Calculated properties

At the r2SCAN + spin-orbit coupling level, Na8ZrP4 in Fd-3m shows a valence split off energy of 0.023 eV, a valence spin splitting of 0.00 meV, a valence spin splitting coefficient α of 0.00 eV Å, a conduction spin splitting of 0.00 meV and a conduction spin splitting coefficient α of 0.00 eV Å.

At the r2SCAN + spin-orbit coupling level, Pd2Bi2O7 in Fd-3m shows a valence split off energy of 0.11 eV, a valence spin splitting of 0.00 meV, a valence spin splitting coefficient α of 0.00 eV Å, a conduction spin splitting of 0.00 meV and a conduction spin splitting coefficient α of 0.00 eV Å.

According to r2SCAN + spin-orbit coupling, ScYSe3 in R3 has a valence split off energy of 0.42 eV, a valence spin splitting of 0.00 meV, a valence spin splitting coefficient α of 0.05 eV Å and a conduction spin splitting of 5 meV.

According to r2SCAN + spin-orbit coupling, LaGaF6 in Fm-3m has a valence split off energy of 0.032 eV, a valence spin splitting of 0.00 meV, a valence spin splitting coefficient α of 0.00 eV Å, a conduction spin splitting of 0.00 meV and a conduction spin splitting coefficient α of 0.00 eV Å.

At the r2SCAN + spin-orbit coupling level, Ca2Ta2O7 in Fd-3m shows a valence split off energy of 0.023 eV, a valence spin splitting of 0.00 meV, a valence spin splitting coefficient α of 0.00 eV Å, a conduction spin splitting of 0.00 meV and a conduction spin splitting coefficient α of 0.00 eV Å.

According to r2SCAN + spin-orbit coupling, Mg3AsN in R-3c has a valence split off energy of 0.20 eV, a valence spin splitting of 0.00 meV, a valence spin splitting coefficient α of 0.00 eV Å, a conduction spin splitting of 0.00 meV and a conduction spin splitting coefficient α of 0.00 eV Å.

At the r2SCAN + spin-orbit coupling level, strontium yttrium niobate (Sr2YNbO6) in Fm-3m shows a valence split off energy of 0.018 eV, a valence spin splitting of 0.00 meV, a valence spin splitting coefficient α of 0.00 eV Å, a conduction split off energy of 0.086 eV and a conduction spin splitting of 0.00 meV.

At the r2SCAN + spin-orbit coupling level, CdMg3Se4 in P-43m shows a valence split off energy of 0.37 eV, a valence spin splitting of 0.00 meV and a conduction spin splitting of 0.00 meV.

At the r2SCAN + spin-orbit coupling level, yttrium sulfide (Y2S3) in R-3c shows a valence split off energy of 0.11 eV, a valence spin splitting of 0.00 meV, a valence spin splitting coefficient α of 0.00 eV Å, a conduction spin splitting of 0.00 meV and a conduction spin splitting coefficient α of 0.00 eV Å.

According to r2SCAN + spin-orbit coupling, Sr5BaS6 in C2/m has a valence split off energy of 0.11 eV, a valence spin splitting of 0.00 meV, a valence spin splitting coefficient α of 0.00 eV Å, a conduction spin splitting of 0.00 meV and a conduction spin splitting coefficient α of 0.00 eV Å.